Task: estimate the r2SCAN+U result for La2ScTiO6 (lanthanum scandium titanium oxide) (P2_1/c).
Answer: average titanium spin moment with its induced spin polarisation included 1 Bohr magnetons

Q: What does r2SCAN meta-GGA give for CaRu(PO4)2 (C2/m)?
A: The average ruthenium spin moment with its induced spin polarisation included is 2 Bohr magnetons.

Q: What does r2SCAN+U give for europium titanate (EuTiO3) (Pm-3m)?
A: The average europium spin moment with its induced spin polarisation included is 6.99 Bohr magnetons.

Q: What does r2SCAN+U+rVV10 give for CoF2·2H2O (P-1)?
A: The average cobalt spin moment with its induced spin polarisation included is 3 Bohr magnetons.

Q: What does r2SCAN+U give for MnZrO4 (manganese zirconium oxide) (P2/c)?
A: The average manganese spin moment with its induced spin polarisation included is 3 Bohr magnetons.

Q: What does r2SCAN+U give for FeTiF6 (iron titanium fluoride) (P-1)?
A: The average iron spin moment with its induced spin polarisation included is 4 Bohr magnetons.

Task: estimate the r2SCAN meta-GGA result for Ba2IrO4 (barium iridium oxide) (I4_1/acd).
Answer: average iridium spin moment with its induced spin polarisation included 0.93 Bohr magnetons

Q: What does r2SCAN+U give for NaMgVCl6 (sodium magnesium vanadium chloride) (P-31c)?
A: The average vanadium spin moment with its induced spin polarisation included is 2 Bohr magnetons.

Task: estimate the r2SCAN meta-GGA result for the Sc-Fe-Sn compound Sc12Fe6Sn (Im-3).
Answer: average iron spin moment with its induced spin polarisation included 1.29 Bohr magnetons

Q: What does r2SCAN meta-GGA give for BaNd2CoS5 (I4/mcm)?
A: The average cobalt spin moment with its induced spin polarisation included is 3 Bohr magnetons.

Task: estimate the r2SCAN+U result for Na2RaFeV2O8 (C2/m).
Answer: average iron spin moment with its induced spin polarisation included 4 Bohr magnetons

Q: What does r2SCAN meta-GGA give for NiMn2O6 (nickel manganese oxide) (P-31m)?
A: The average nickel spin moment with its induced spin polarisation included is 2.59 Bohr magnetons and the average manganese spin moment with its induced spin polarisation included is 2.29 Bohr magnetons.

Task: estimate the r2SCAN meta-GGA result for AgCrZrS4 (silver chromium zirconium sulfide) (Cm).
Answer: average chromium spin moment with its induced spin polarisation included 3 Bohr magnetons